First-principles data

formula; symmetry; case; method; remark; result
orthorhombic NaCa2Cl5; Cmcm, No. 63; -; r2SCAN+rVV10; -; "electron density of states mass 0.48 m_e; effective density of conduction states at 300 K 8.3e+18 per cm³; distance to the next conduction band 0.35 eV; hole mass 1.9 m_e; hole density of states mass 5.6 m_e; effective density of valence states at 300 K 3.3e+20 per cm³"
monoclinic LaZnCl5; C2/c, No. 15; -; r2SCAN+rVV10; -; "quadrupole coupling size (Zn) 3.27 MHz; highest NQR line (Zn) 0.958 MHz"
BaHfN2; P4/nmm; -; r2SCAN with spin–orbit coupling; -; undoped Seebeck coefficient with scattering by density of states (900 K) -832 μV/K
monoclinic La2Cl5; P2_1/m, No. 11; -; r2SCAN+rVV10; -; "gap slope with pressure -4.3 meV/GPa; calculated gap slope with log volume 0.14 eV; calculated least direct gap slope with log volume -0.12 eV; log moment slope with log volume 0.06; hydrostatic bulk modulus 33.3 GPa"
rhombohedral BaSr2Sc4O9; R-3m, No. 166; -; rigid-ion Morse (force field); doubtful: the cell and its end members may not have kept one structure; energy of mixing from Ba3Sc4O9 and Sr3Sc4O9 in the R-3m structure -14.65 meV/atom
cubic Hg7Al; Fm-3m, No. 225; -; SG4; -; density of states within about 0.2 eV of the Fermi level 0.334 states/eV per atom
tetragonal Hf7SnO16; I-4m2, No. 119; -; PBEsol; -; bulk modulus 175 GPa
tetragonal AgCuGa2Se4; I-4, No. 82; silver monovacancy (VAg), growth conditions giving the lowest defect formation energy; r2SCAN with HSE06 band edges; -; formation energy with Fermi level in mid gap -0.10 eV
orthorhombic Hg·NH3; Aem2, No. 39; -; r2SCAN+rVV10; -; "reflectance (450 nm) 51 %; reflectance (550 nm) 38 %; reflectance (633 nm) 32 %; reflectance (650 nm) 30 %"
monoclinic Mo4ZrSTe9; Cm, No. 8; -; GAM; -; density of states within about 0.4 eV of the Fermi level 0.400 states/eV per atom
CdZn3S4; P-43m; (331) surface; r²SCAN; may be polar; surface energy 0.68 J/m2
cubic Ag3PO4; P-43n, No. 218; (211)-oriented surface, 2 O termination above Ag, from the bulk band edges; HSE06; -; surface electron affinity 5.47 eV